Computed values

Crystal, Symmetry, Theory, Result
C₇H₆Cl₂O₃S, No. 2, r2SCAN + SOC, energy separation of the spin-split valence bands 0.00 meV; α (VB spin splitting) 0.00 eV Å; CB spin splitting 0.00 meV; spin-splitting coefficient α for conduction electrons 0.00 eV Å
AgP₂S₆Sc, No. 163, r2SCAN + SOC, energy separation of the spin-split valence bands 0.00 meV; α (VB spin splitting) 0.00 eV Å; CB spin splitting 0.00 meV; spin-splitting coefficient α for conduction electrons 0.00 eV Å
H₂PSe₂Tl, No. 12, r2SCAN + SOC, energy separation of the spin-split valence bands 0.00 meV; α (VB spin splitting) 0.00 eV Å; CB spin splitting 0.00 meV; spin-splitting coefficient α for conduction electrons 0.00 eV Å
Br₁₀La₆Ru, No. 2, r2SCAN + SOC, energy separation of the spin-split valence bands 0.00 meV; α (VB spin splitting) 0.00 eV Å; CB spin splitting 0.00 meV; spin-splitting coefficient α for conduction electrons 0.00 eV Å
O₃SrTi, No. 148, r2SCAN + SOC, energy separation of the spin-split valence bands 0.00 meV; α (VB spin splitting) 0.00 eV Å; CB spin splitting 0.00 meV; spin-splitting coefficient α for conduction electrons 0.00 eV Å
KO₆PaTe, No. 163, r2SCAN + SOC, energy separation of the spin-split valence bands 0.00 meV; α (VB spin splitting) 0.00 eV Å; CB spin splitting 0.00 meV; spin-splitting coefficient α for conduction electrons 0.00 eV Å
K3Na2NpO6, C2/m, r2SCAN + SOC, energy separation of the spin-split valence bands 0.00 meV; α (VB spin splitting) 0.00 eV Å; CB spin splitting 0.00 meV; spin-splitting coefficient α for conduction electrons 0.00 eV Å
InO₆TeY, No. 163, r2SCAN + SOC, energy separation of the spin-split valence bands 0.00 meV; α (VB spin splitting) 0.00 eV Å; CB spin splitting 0.00 meV; spin-splitting coefficient α for conduction electrons 0.00 eV Å
Ge₄O₉Sr, No. 150, r2SCAN + SOC, energy separation of the spin-split valence bands 9 meV; CB spin splitting 0.00 meV
Cs₂S₄ZnZr, No. 70, r2SCAN + SOC, energy separation of the spin-split valence bands 0.00 meV; α (VB spin splitting) 0.00 eV Å; CB spin splitting 0.00 meV; spin-splitting coefficient α for conduction electrons 0.00 eV Å
Ra2UO2(PO4)2, C2/m, r2SCAN + SOC, energy separation of the spin-split valence bands 0.00 meV; α (VB spin splitting) 0.00 eV Å; CB spin splitting 0.00 meV; spin-splitting coefficient α for conduction electrons 0.00 eV Å
N₆Si₂Sr₅, No. 12, r2SCAN + SOC, energy separation of the spin-split valence bands 0.00 meV; α (VB spin splitting) 0.00 eV Å; CB spin splitting 0.00 meV; spin-splitting coefficient α for conduction electrons 0.00 eV Å
CdGeLi₂S₄, No. 31, r2SCAN + SOC, energy separation of the spin-split valence bands 0.00 meV; α (VB spin splitting) 0.05 eV Å; CB spin splitting 0.00 meV
BaCo₂P₂, No. 154, r2SCAN + SOC, energy separation of the spin-split valence bands 23 meV; CB spin splitting 23 meV
O₄Tl₃V, No. 44, r2SCAN + SOC, energy separation of the spin-split valence bands 2 meV; α (VB spin splitting) 0.06 eV Å; CB spin splitting 46 meV
CuNa₅O₂Se, No. 123, r2SCAN + SOC, energy separation of the spin-split valence bands 0.00 meV; α (VB spin splitting) 0.00 eV Å; CB spin splitting 0.00 meV; spin-splitting coefficient α for conduction electrons 0.00 eV Å
C₁₈H₁₆, No. 14, r2SCAN + SOC, energy separation of the spin-split valence bands 0.00 meV; α (VB spin splitting) 0.00 eV Å; CB spin splitting 0.00 meV; spin-splitting coefficient α for conduction electrons 0.00 eV Å
KRbS₂SeSi, No. 12, r2SCAN + SOC, energy separation of the spin-split valence bands 0.00 meV; α (VB spin splitting) 0.00 eV Å; CB spin splitting 0.00 meV; spin-splitting coefficient α for conduction electrons 0.00 eV Å
IrPTe, No. 29, r2SCAN + SOC, energy separation of the spin-split valence bands 130 meV; CB spin splitting 7 meV; spin-splitting coefficient α for conduction electrons 0.18 eV Å
CsReO4, Pnma, r2SCAN + SOC, energy separation of the spin-split valence bands 0.00 meV; α (VB spin splitting) 0.00 eV Å; CB spin splitting 0.00 meV; spin-splitting coefficient α for conduction electrons 0.00 eV Å
Br₃Cs₂ISn, No. 107, r2SCAN + SOC, energy separation of the spin-split valence bands 0.00 meV; α (VB spin splitting) 0.09 eV Å; CB spin splitting 0.00 meV
K₂Te, No. 225, r2SCAN + SOC, energy separation of the spin-split valence bands 0.00 meV; α (VB spin splitting) 0.00 eV Å; CB spin splitting 0.00 meV; spin-splitting coefficient α for conduction electrons 0.00 eV Å
YCu3Co4O12, Im-3, r2SCAN + SOC, energy separation of the spin-split valence bands 0.00 meV; α (VB spin splitting) 0.00 eV Å; conduction-band spin-orbit splitting ΔSO 0.038 eV; CB spin splitting 0.00 meV; spin-splitting coefficient α for conduction electrons 0.00 eV Å
Hf₂Ni₄Sb₄Zr, No. 121, r2SCAN + SOC, energy separation of the spin-split valence bands 1 meV; α (VB spin splitting) 0.09 eV Å; CB spin splitting 7 meV